DFT results

crystal & symmetry & functional & G-modulus [GPa] & modulus of elasticity [GPa] & Poisson coefficient & theoretical density [g cm⁻³] & B [GPa] & universal anisotropy \\
\hline
monoclinic Sr$_{3}$WO$_{6}$ & P2$_{1}$/c & r²SCAN & 53.8 & 140 & 0.30 & 6.11 & 117 & 0.43 \\